Calculated properties

Crystal & Symmetry & Method & Remark & Total magnetic moment [μB/formula unit] \\
\hline
Ta$_2$Zr$_3$C$_5$ & R-3m & DFT-r2SCAN & - & 0.00 \\
Ni$_5$NbI$_2$ & I4/mmm & r²SCAN+rVV10 & - & 0.00 \\
AlLa$_2$Se$_5$ & P1 & r²SCAN+rVV10 & - & 0.00 \\
Al$_2$MgSiN$_4$ & Pmn2$_1$ & DFT-r2SCAN & - & 0.00 \\
Tc$_2$Co$_2$CaO$_8$ & Imm2 & r²SCAN+U & the magnetic order is undecided & 4.00 \\
CdPo & F-43m & HSE06+D3 & - & 0.00 \\
NbRuO$_4$ & Cmmm & PBE+U & - & 0.08 \\
YCuSe2 & P3m1 & DFT-HSE06 & - & 0.00 \\
Gd$_2$LiSiB$_3$O$_{10}$ & P-1 & DFT-r2SCAN & - & 0.00 \\
ReNb$_7$Ba$_8$K$_8$S$_{32}$ & Pm & DFT-r2SCAN & the magnetic order is undecided & 2.00 \\
U2CoC2H & Immm & DFT-r2SCAN & - & 2.38 \\
AgPt$_5$Si & P4/mmm & DFT-PBEsol & - & 0.00 \\
Pt$_3$Y$_2$Ce & Cmcm & DFT-r2SCAN & the magnetic order is undecided & 0.00 \\
V$_4$Ta$_2$O$_9$ & P-3c1 & r²SCAN+U & - & 0.00 \\
SnTe & Pnma & rev-vdW-DF2 & - & 0.00 \\
Fe3PtNi2 & Pmma & DFT-HSE06 & another spin order may be lower & 11.05 \\